{"compound": "manganese arsenide Mn3As2", "space_group": "C2/m", "method": "r²SCAN", "Drude plasma energy ħΩ_p [eV]": 1.98, "rms Fermi velocity ⟨v_F²⟩^(1/2) [×10⁵ m/s]": 2.96, "ρλ [×10⁻¹⁶ Ω m²]": 41.3, "min. plasma freq. [eV]": 1.08, "maximum plasma frequency [eV]": 2.81, "resistivity × MFP along the best axis [×10⁻¹⁶ Ω m²]": 21.8}
{"compound": "intermetallic Ti3VPt12", "space_group": "P4/mmm", "method": "r²SCAN", "Drude plasma energy ħΩ_p [eV]": 2.65, "rms Fermi velocity ⟨v_F²⟩^(1/2) [×10⁵ m/s]": 3.31, "ρλ [×10⁻¹⁶ Ω m²]": 27.1, "min. plasma freq. [eV]": 2.29, "maximum plasma frequency [eV]": 2.81, "resistivity × MFP along the best axis [×10⁻¹⁶ Ω m²]": 24.5}